DFT results

Mg2MnN3 (space group P-1) was studied in WC, where its magnetic moment equals 0.00 μB per formula unit.

Within r²SCAN, CsMg4Sb2O6F7 (space group P312, no. 149) is found to have a magnetic moment of 0.00 μB per formula unit.

WReSe4 (space group P-6m2, no. 187) was studied in PBE, where its magnetic moment equals 0.33 μB per formula unit.

Within HSE06, RbBaNiIrO6 (space group R-3m, no. 166) is found to have a magnetic moment of 0.00 μB per formula unit.

antiperovskite Fe3SnC was studied in r²SCAN, where its magnetic moment equals 0.00 μB per formula unit.

Within r²SCAN, YGa (space group Pm-3m, no. 221) is found to have a magnetic moment of 0.00 μB per formula unit.

MgGa2Te2S2 (space group P-3m1, no. 164) was studied in r²SCAN+rVV10, where its magnetic moment equals 0.00 μB per formula unit.

Within r²SCAN+rVV10, BiTh2N2 (space group I4/mmm, no. 139) is found to have a magnetic moment of 0.00 μB per formula unit.

tetragonal RbCdF3 was studied in r²SCAN, where its magnetic moment equals 0.00 μB per formula unit.

Cs3CoFe3O8 (space group P1, no. 1) was studied in r²SCAN+U, where its magnetic moment equals 0.00 μB per formula unit.

FeCo5 (space group P-3m1) was studied in HSE12s, where its magnetic moment equals 13.59 μB per formula unit.

Cs2HfF6 (space group P-3m1, no. 164) was studied in r²SCAN+rVV10, where its magnetic moment equals 0.00 μB per formula unit.